formula  space group  case  theory  result
BeSO4  I-4  electrons  HSE06 + spin-orbit coupling  largest ratio of power factor to scattering time at 300 K 3.2 ×10¹⁰ W/(m K² s); largest ratio of power factor to scattering time at 600 K 8.8 ×10¹⁰ W/(m K² s); largest ratio of power factor to scattering time at 900 K 16 ×10¹⁰ W/(m K² s)
Ti<sub>2</sub>NbB<sub>4</sub> (titanium niobium boride)  Immm, No. 71  -  MS0  reflectivity R(λ = 589 nm) 51.45 %; optical constant n at 589 nm 3.332; extinction coefficient k at 589 nm 2.948; optical constant n at 193 nm 2.176; extinction coefficient k at 193 nm 2.219
Ta2Fe3Rh  P63/mmc  -  r2SCAN meta-GGA  E<sub>form</sub> -0.16 eV per atom
Ba2In5Ge3  P-4m2  -  r2SCAN meta-GGA  ρ × λ (worst axis) 240 ×10⁻¹⁶ Ω m²